Simulation summary

ErMgZn₂ in Fm3̄m by PBEsol, quasi-harmonic to first order, at constant pressure, with the electrons' part, if any => heat capacity at constant pressure at 300 K by PBEsol 98.4 J/(mol K)
Li₂ScTl in Fm3̄m by PBEsol, harmonic => ratio of the lowest phonon gap's upper edge to its lower (1 if there is no gap) by PBEsol 1.22, zero-point energy by PBEsol 44.4 meV per atom, vibrational entropy at 298 K by PBEsol 118.4 J/(mol K)
Sr₃CaS₄ in Pm3̄m by GGA-PBEsol => mean electronic relative permittivity 4.957, mean linear thermal expansion coefficient at 300 K 13.91 10⁻⁶/K, mean Grüneisen parameter at 300 K 1.513, heat capacity at constant pressure at 300 K 191.76 J/(mol K), entropy at 298.15 K 262.64 J/(mol K), long-wavelength refractive index (mean over directions) 2.227
wurtzite zinc(II) oxide (ZnO) in P6₃mc, at 12 GPa by GGA-PBEsol => lowest optical phonon at the zone centre (negative if imaginary) 71.91 cm⁻¹, mean Grüneisen parameter at 300 K -0.172, heat capacity at constant pressure at 300 K 38.54 J/(mol K), entropy at 298.15 K 44.68 J/(mol K); vs experimental value: ZnO (P63mc) at ambient pressure: standard entropy = 43.64 J/(mol K) (single crystal, 298.15 K, calorimetry); ZnO (hexagonal, P63mc) at ambient pressure: heat capacity = 40.2 J/(mol K) (single crystal); ZnO (wurtzite, P63mc) at ambient pressure: Grüneisen parameter = 0.801 (298 K, thermodynamic, from expansion, bulk modulus and heat capacity)
In₂SbAs in P4̄m2 by PET-OMAD-S (machine-learned potential) => mean linear thermal expansion coefficient at 300 K 4.732 10⁻⁶/K, mean Grüneisen parameter at 300 K 0.513, heat capacity at constant pressure at 300 K 96.24 J/(mol K), entropy at 298.15 K 167.44 J/(mol K)
Al2PN in R3m by GGA-PBEsol => entropy at 298.15 K 68.44 J/(mol K)
T′-Eu₂CuO₄ by PBEsol, harmonic, at constant volume => harmonic heat capacity at 298 K by PBEsol 148.4 J/(mol K)
α-lithia (Li2O) by GGA-PBEsol => mean linear thermal expansion coefficient at 300 K 19.61 10⁻⁶/K, mean Grüneisen parameter at 300 K 1.357, heat capacity at constant pressure at 300 K 53.67 J/(mol K), entropy at 298.15 K 36.42 J/(mol K); vs experimental value: linear thermal expansion coefficient = 33.6 10⁻⁶/K (298 to 1273 K), heat capacity = 54.1 J/(mol K) (298 K), standard entropy = 37.6 J/(mol K) (298 K)